First-principles data

Crystal & Symmetry & System & Theory & Remark & Result \\
\hline
RbB6 & Pm-3m & - & r2SCAN meta-GGA & - & density of states at the Fermi level 0.19 per eV per atom \\
Sr₃(AsO₄)₂ (tristrontium diarsenate) & P2₁/c & - & r2SCAN shifted to the HSE06 gap & - & refractive index (589 nm, nearly ⊥ ab plane) 1.63; refractive index at 589 nm in a direction 8° from the a axis 1.65; refractive index at 589 nm for light polarized along b 1.66 \\
Mg₃CdO₄ & Pmmm & hole transport & HSE06 + SOC & - & S at carrier concentration 1e+18 cm⁻³ and T = 600 K 672 μV K⁻¹; S at carrier concentration 1e+19 cm⁻³ and T = 600 K 474 μV K⁻¹; S at carrier concentration 1e+20 cm⁻³ and T = 600 K 278 μV K⁻¹; S at carrier concentration 1e+21 cm⁻³ and T = 600 K 103 μV K⁻¹ \\
film of cubic BaZrO₃(100) on cubic Ge(100) & - & - & r2SCAN+rVV10 with HSE06 band edges & - & E_v(BaZrO₃) - E_v(Ge) -3.84 eV; E_c(BaZrO₃) - E_c(Ge) 0.171 eV \\
RuRhNi₂Cu₈ & I4/mmm & - & DFT (PBEsol) & - & single-crystal elastic constant C33 224.6 GPa; single-crystal elastic constant C44 113.8 GPa; maximum site-projected spin moment 0.518 Bohr magnetons; ν (Hill average) 0.352; v_L (polycrystal) 5.336 km/s; isotropic aggregate V_S 2.549 km/s \\
BeSiAsP & Cc & calculated at 300 K & r2SCAN meta-GGA & - & phonon thermal conductivity 76 W m⁻¹ K⁻¹; κ_L (isotopically pure) 77 W m⁻¹ K⁻¹; κ_ph with boundary scattering for 100 nm grains 19 W m⁻¹ K⁻¹; phonon thermal diffusivity D_ph 42 mm²/s; isochoric volumetric heat capacity 1.83 MJ/(m³ K); anharmonic phonon line width in % of frequency (heat-capacity-weighted average) 0.26 \\
LiTlNd₂Mo₄O₁₆ & C2/c & - & HSE06 hybrid DFT & 4f levels left out & theoretical band gap 3.82 eV \\
Na₄Cr₃UO₁₄ & P1̄ & - & r2SCAN shifted to the HSE06 gap & - & long-wavelength index of refraction 1.95; high-frequency relative permittivity 3.79; optical constant n at 589 nm 2.02; optical birefringence (λ → ∞) 0.022; birefringence at 589 nm 0.041; constringence 18 \\